Crystal	Space group	Theory	Conventional cell volume (Z = 4) [Å³]
Al3P2As	C222	GFN1-xTB (tight binding)	514.5